Computed values

When n-type carriers in BeCdTe2 [Cm] is calculated with r2SCAN + spin-orbit coupling, the 900 K Seebeck coefficient when doped to 1e+18 carriers per cubic centimeter is -690 μV K⁻¹, the 900 K Seebeck coefficient when doped to 1e+19 carriers per cubic centimeter is -492 μV K⁻¹, the 900 K Seebeck coefficient when doped to 1e+20 carriers per cubic centimeter is -299 μV K⁻¹ and the 900 K Seebeck coefficient when doped to 1e+21 carriers per cubic centimeter is -133 μV K⁻¹. We ran r2SCAN+D3(BJ) on LiC2N3 [Cmcm] (remark: doubtful) and found that its hole effective mass (harmonic mean over directions) is 2.479 m0. When RuLu [Pm-3m] is calculated with PBEsol, the calculated bandgap is 0.00 eV. When the Ge_La–Hf_La complex in hexagonal La2O3 [P-3m1] is calculated with r²SCAN, the E_bind (positive = bound) for Ge_La^{+} + Hf_La^{+} -> (Ge_La-Hf_La)^{2+} is 0.40 eV. When Ta3RuN4 [P-3m1] is calculated with PET-MAD-S 1.6 (machine-learned potential), the lowest optical-branch frequency at the BZ center (negative for an imaginary mode) is 99.27 cm⁻¹. We ran r2SCAN+rVV10 on Pu2OSeBr2 [Pmc21] and found that its ΔE_f is -2.35 eV/atom. When NbTaAs4 [Cm] (uniaxially strained by -3% along [001]) is calculated with PBEsol, the lowest optical-branch frequency at the BZ center (negative for an imaginary mode) is 123.6 cm⁻¹. When NaLi2Au3C6 [R32] is calculated with sX-LDA, the calculated bandgap is 2.28 eV. When RbGdS2O8 [P2/c] is calculated with r²SCAN, the magnetic moment is 0.58 μB per atom. We ran r²SCAN on La5Si3N9 [Cmce] and found that its stiffness coefficient c11 is 257 GPa, its stiffness coefficient c12 is 86.6 GPa, its stiffness coefficient c13 is 66.7 GPa, its stiffness coefficient c22 is 247 GPa, its stiffness coefficient c23 is 104 GPa and its stiffness coefficient c33 is 281 GPa. We ran r2SCAN+U on CdMoO6P [P21/c] and found that its stiffness coefficient c44 is 42.1 GPa, its stiffness coefficient c55 is 60.6 GPa, its stiffness coefficient c66 is 57.4 GPa, its stiffness coefficient c15 is 5.5 GPa, its stiffness coefficient c25 is 0.0 GPa and its stiffness coefficient c35 is -7.1 GPa. We ran r2SCAN+rVV10 on melt-quenched amorphous SiBON (26.9 at.% Si, 15.1 at.% B, 20.9 at.% O and 37.1 at.% N) (remark: a learned potential made the glass) and found that its isochoric specific heat capacity from harmonic phonons at 500 K is 1.04 J/g·K and its isochoric specific heat capacity from harmonic phonons at 600 K is 1.13 J/g·K. When Nb3Ge on 3C-SiC(001) is calculated with r²SCAN, the interfacial energy is 1.85 J/m^2. When the (110) facet of MnTaTi2 [P4/mmm] (12.6-Å-thick slab) is calculated with PBEsol, the work function Φ is 4.50 eV. When ScY3O6 [R-3] is calculated with r²SCAN, the mean CLTE (100 K) is 1.9 ×10⁻⁶ K⁻¹, the mean CLTE (200 K) is 5.0 ×10⁻⁶ K⁻¹, the mean CLTE (300 K) is 6.5 ×10⁻⁶ K⁻¹, the mean CLTE (400 K) is 7.2 ×10⁻⁶ K⁻¹, the mean CLTE (500 K) is 7.6 ×10⁻⁶ K⁻¹ and the mean CLTE (700 K) is 7.9 ×10⁻⁶ K⁻¹. When ZrPbS3 [Pm-3m] is calculated with SCAN+rVV10, the ΔE_f is -1.10 eV/atom. When RbBe2BO3F2 [R32] (at a temperature of 300 K) is calculated with r²SCAN, the phonon thermal conductivity in the a direction inside one 100 nm grain is 4.3 W/(m K), the κ_L along b in a single 100 nm grain is 4.3 W/(m K) and the lattice contribution to the thermal conductivity along c within one grain of size 100 nm is 1.0 W/(m K). When Cu3LaCs2F12 [R-3m] is calculated with r²SCAN, the net magnetization is 0.16 T and the degree of spin polarisation at the Fermi energy is -100 %. We ran r²SCAN on Ru3SrO9 [P21/m] and found that its ΔE_f is -1.38 eV/atom. When Y2PtGa3 [Cm] is calculated with r²SCAN, the bulk modulus B is 98 GPa. When SiP2S6 [R3] is calculated with r2SCAN+rVV10 and r2SCAN, the stiffness coefficient c15 is 2.0 GPa. When C18H18O2S2 [P21/c] is calculated with r2SCAN+rVV10 shifted to the HSE06 gap, the photon energy at which the direct absorption coefficient reaches 1 μm⁻¹ is 4.16 eV, the calculated absorption onset energy minus bandgap is 0.19 eV, the photon energy at which the direct absorption coefficient reaches 10 μm⁻¹ is 4.16 eV, the optical absorption coefficient for vertical transitions at a wavelength of 589 nm is 0.00 per μm and the ideal solar cell efficiency for a 0.5 μm thick absorber with direct absorption only is 0.0 %. When AlRh3La2 [R-3m] is calculated with HSE06, the ΔE_f is -1.03 eV/atom. When Ac3O4I [P4/mmm] is calculated with r²SCAN, the rms displacement of Ac along c at 298 K is 0.086 Å, the u_rms,⊥c(Ac, 298 K) is 0.075 Å, the rms displacement of O along c at 298 K is 0.110 Å, the u_rms,⊥c(O, 298 K) is 0.086 Å, the rms displacement of I along c at 298 K is 0.136 Å and the u_rms,⊥c(I, 298 K) is 0.149 Å.